{"compound": "tetragonal Rh4NiV4", "space_group": "I4/mmm, No. 139", "method": "DFT (r2SCAN)", "magnitude of the Ni quadrupole coupling constant [MHz]": 1.67, "highest nuclear quadrupole resonance frequency of nickel [MHz]": 0.835, "principal EFG component Vzz at the Rh site [×10²¹ V/m²]": -3.53, "asymmetry parameter of the electric field gradient at Rh": 0.28}
{"compound": "rhombohedral Na2KAsBr6", "space_group": "R3, No. 146", "method": "r2SCAN+rVV10", "magnitude of the As quadrupole coupling constant [MHz]": 2.73, "highest nuclear quadrupole resonance frequency of arsenic [MHz]": 1.37}